Computed values

formula & symmetry & case & functional & remark & result & experiment \\
\hline
Ca$_{2}$RhPt$_{3}$ & R$\bar{3}$m & - & PBEsol+DMFT & - & γ 5.682 mJ/(mol K²) & - \\
RuScNa2O6 & P4/mmm & ordered, space group P4/mmm, 67% unlike pairs & PBEsol+DMFT & - & γ 19.91 mJ/(mol K²) & - \\
SrZrSb & P4/nmm & - & r²SCAN+rVV10 & - & convex hull distance ΔE$_{hull}$ 87 meV/atom; cohesive energy (E$_{coh}$) 4.45 eV/atom; electronic density of states at the Fermi level N(E$_{F}$) 0.33 per eV per atom; bare Sommerfeld coefficient 2.31 mJ/(mol K²); calculated density 5.72 g/cm³; DFT+SOC formation energy -0.876 eV/atom & - \\
germanium-arsenic-selenium glass (25 at.% Ge, 45 at.% As and 30 at.% Se) & - & - & r²SCAN+rVV10 & a learned potential made the glass & vibrational entropy at 300 K 4.58 k_B per atom; ZPE 28.6 meV/atom & - \\
silicon carbide (SiC) & P3m1 & - & DFT-r2SCAN & - & vib. entropy (50 K) 0.2 J/(mol K); vib. entropy (100 K) 1.4 J/(mol K); vib. entropy (200 K) 7.8 J/(mol K); vib. entropy (298 K) 16.2 J/(mol K); vib. entropy (600 K) 40.6 J/(mol K); vib. entropy (1000 K) 63.2 J/(mol K) & SiC (hexagonal, P63mc): standard entropy 3.94 cal/(mol K) (298.15 K) \\
Sc$_{4}$Rh$_{3}$ & R$\bar{3}$m & - & DFT-r2SCAN & - & convex hull distance ΔE$_{hull}$ 39 meV/atom; cohesive energy (E$_{coh}$) 5.52 eV/atom; electronic density of states at the Fermi level N(E$_{F}$) 0.60 per eV per atom; bare Sommerfeld coefficient 9.94 mJ/(mol K²); calculated density 6.23 g/cm³ & - \\
MnSn2Te4 & C2/m & - & r²SCAN+rVV10 & - & molar heat capacity at constant volume at 50 K 99.4 J/(mol K); molar heat capacity at constant volume at 100 K 147.0 J/(mol K); molar heat capacity at constant volume at 200 K 166.6 J/(mol K); molar heat capacity at constant volume at 298 K 170.8 J/(mol K); molar heat capacity at constant volume at 600 K 173.6 J/(mol K); molar heat capacity at constant volume at 1000 K 174.3 J/(mol K) & - \\
AuSn alloyed with Fe at 1 of 10 Au positions & - & - & DFT-r2SCAN & - & volume change on formation from the elements 1.35 %; formation enthalpy ΔH$_{f}$ -0.1543 eV/atom; E(compound) − E(competing phases) 0.0256 eV/atom & - \\
LaAgOS & P4/nmm & - & DFT-r2SCAN & - & lowest zone-center optical phonon frequency (negative if imaginary) 32.79 1/cm; average linear CTE at 300 K 16.41 ×10⁻⁶ K⁻¹; average Grüneisen parameter at 300 K 1.878; heat capacity C$_{p}$ at 300 K 93.28 J/(mol K); 298.15 K entropy 134.36 J/(mol K) & - \\
HfAuZn$_{2}$ & Cmcm & - & DFT-r2SCAN & - & convex hull distance ΔE$_{hull}$ 21 meV/atom; cohesive energy (E$_{coh}$) 3.53 eV/atom; electronic density of states at the Fermi level N(E$_{F}$) 0.39 per eV per atom; bare Sommerfeld coefficient 3.64 mJ/(mol K²); calculated density 12.6 g/cm³; DFT+SOC formation energy -0.372 eV/atom & - \\
CoAl$_{2}$Cr$_{3}$S$_{8}$ & R3m & - & DFT-r2SCAN & - & vib. entropy (50 K) 14 J/(mol K); vib. entropy (100 K) 70 J/(mol K); vib. entropy (200 K) 207 J/(mol K); vib. entropy (298 K) 321 J/(mol K); vib. entropy (600 K) 546 J/(mol K); vib. entropy (1000 K) 720 J/(mol K) & - \\
Li$_{2}$PaWO$_{6}$ & P$\bar{1}$ & - & DFT-r2SCAN & - & convex hull distance ΔE$_{hull}$ 103 meV/atom; cohesive energy (E$_{coh}$) 6.24 eV/atom; electronic density of states at the Fermi level N(E$_{F}$) 0.05 per eV per atom; bare Sommerfeld coefficient 1.3 mJ/(mol K²); calculated density 7.43 g/cm³; DFT+SOC formation energy -2.796 eV/atom & - \\